DFT results

When orthorhombic ScCuEuSeS2 in Cmcm, No. 63 is calculated with r2SCAN+U, the mean-field estimate of the ordering temperature is 13 K, the ΘCW is 13 K, the bandwidth of the spin-wave dispersion is 1.7 meV and the Aex is 0.05 pJ/m.
We ran r²SCAN on orthorhombic FeMgP in Pnma, No. 62 and found that its mean-field estimate of the ordering temperature is 1780 K, its ΘCW is 1250 K and its bandwidth of the spin-wave dispersion is 593 meV.
When tetragonal CoMnCaP2 in I-4m2, No. 119 is calculated with r²SCAN, the mean-field estimate of the ordering temperature is 1110 K, the ΘCW is -1320 K and the bandwidth of the spin-wave dispersion is 579 meV.
We ran r²SCAN on orthorhombic Sn2MoTi3 in Cmmm, No. 65 and found that its mean-field estimate of the ordering temperature is 103 K, its bandwidth of the spin-wave dispersion is 170 meV and its largest spin-wave velocity is 27 km s⁻¹.